Crystal	Symmetry	Case	Functional	Remark	Result
Zn₂OCl₂	Fddd, no. 70	+1.5% uniaxial deformation along [001], cell otherwise fixed	MACE-MPA-0+D3(BJ) (machine-learned potential)	-	E_strain 1.600 meV per atom; stress along the uniaxial loading direction (positive for tension) 1.982 GPa
beta-TaNO	P21/c	-0.8% biaxial strain in the (010) plane	GGA-PBEsol	-	E_strain 2.143 meV per atom; average in-plane stress (tensile positive) -4.073 GPa
hafnium zirconate	I4₁/a, no. 88	(001) biaxial strain, ε = +0.5%	MACE-MPA-0 (machine-learned potential)	-	E_strain 0.959 meV per atom; average in-plane stress (tensile positive) 2.649 GPa
In4C3	R-3m	+1.5% uniaxial strain along [11-20]	PET-MAD-S 1.6 (machine-learned potential)	-	E_strain 1.866 meV per atom; stress along the uniaxial loading direction (positive for tension) 2.314 GPa
CaGe₂O₅	P1̄, no. 2	+3% biaxial (010) strain at constant perpendicular cell length	GGA-PBEsol	-	E_strain 19.24 meV per atom; average in-plane stress (tensile positive) 8.575 GPa
cubic Heusler Mn₃Ga	-	(111) biaxial strain, ε = +3%	LDA	-	E_strain 24.36 meV per atom; average in-plane stress (tensile positive) 11.41 GPa
Ti₄PtLi	P4/mmm, no. 123	(110) biaxial strain, ε = -0.8%	PET-OMat-S (machine-learned potential)	-	E_strain 0.854 meV per atom; average in-plane stress (tensile positive) -0.954 GPa
MgBe₃Ge₄P₈	C2, no. 5	-2.25% biaxial (001) strain at constant perpendicular cell length	HSE06	doubtful: two programs disagree under PBEsol	E_strain 13.47 meV per atom
zinc telluride	P6₄22, no. 181	(112̄0) biaxial strain, ε = -2.4%	r²SCAN	-	E_strain 10.28 meV per atom; average in-plane stress (tensile positive) -2.699 GPa
Cr₃Ni	Pm3̄n, no. 223	(001) biaxial strain, ε = -1%	MEAM (force field)	-	E_strain 3.932 meV per atom; average in-plane stress (tensile positive) -5.343 GPa
In₂Ga₃NAs₄	R3m, no. 160	+3% biaxial (0001) strain at constant perpendicular cell length	HSE06	-	E_strain 21.32 meV per atom; average in-plane stress (tensile positive) 4.741 GPa
Mg₃ZnO₄	R3̄m, no. 166	-1.5% [0001] uniaxial strain	GGA-PBEsol	-	E_strain 2.196 meV per atom; stress along the uniaxial loading direction (positive for tension) -4.518 GPa
Ba₂SrW₂O₉	R3̄m, no. 166	+3.38% [11̄00]/[0001] shear strain	BLYP	-	E_strain 2.182 meV per atom; shearing stress (τ) 1.416 GPa
Pb₅SnS₂Te₄	Pm, no. 6	(100) biaxial strain, ε = -2.4%	r2SCAN+rVV10	-	E_strain 7.111 meV per atom; average in-plane stress (tensile positive) -1.605 GPa
PtPdSi₂	P2₁/m, no. 11	-3% biaxial (100) strain at constant perpendicular cell length	MACE-MPA-0 (machine-learned potential)	-	E_strain 37.22 meV per atom; average in-plane stress (tensile positive) -14.90 GPa
Zr₄PtCu	I422, no. 97	+2% biaxial (100) strain at constant perpendicular cell length	EAM (force field)	-	E_strain 11.32 meV per atom; average in-plane stress (tensile positive) 4.396 GPa
Al4NP2Sb	P-4m2	-0.8% biaxial strain in the (110) plane	MACE-MPA-0 (machine-learned potential)	-	E_strain 0.978 meV per atom; average in-plane stress (tensile positive) -1.024 GPa
Ti₂TaAl₃	Cmmm, no. 65	-2.4% [100] uniaxial strain	PET-MAD-S 1.6 (machine-learned potential)	-	E_strain 2.125 meV per atom; stress along the uniaxial loading direction (positive for tension) -1.718 GPa
tellurium(VI) oxide	R3̄c, no. 167	+2.25% [11̄00]/[112̄0] shear strain	GGA-PBEsol	-	E_strain 2.012 meV per atom; shearing stress (τ) 2.452 GPa
AuCoO₂	P6₃/mmc, no. 194	-2.25% uniaxial deformation along [0001], cell otherwise fixed	r²SCAN	-	E_strain 8.532 meV per atom; stress along the uniaxial loading direction (positive for tension) -11.48 GPa
Na₂H₂ClF₃	Pm, no. 6	+4.5% biaxial (001) strain at constant perpendicular cell length	r²SCAN	-	E_strain 8.467 meV per atom; average in-plane stress (tensile positive) 1.929 GPa
Pb6CdS7	I4/mmm	-1% biaxial strain in the (001) plane	GGA-PBEsol	-	E_strain 2.582 meV per atom; average in-plane stress (tensile positive) -1.603 GPa
RhCu₂Al₄	Cmmm, no. 65	(001) biaxial strain, ε = -2%	GGA-PBEsol	doubtful	E_strain 10.21 meV per atom
CsRb₂KH₄	P4/mmm, no. 123	(001) biaxial strain, ε = -3%	revTPSS	-	E_strain 5.286 meV per atom; average in-plane stress (tensile positive) -1.047 GPa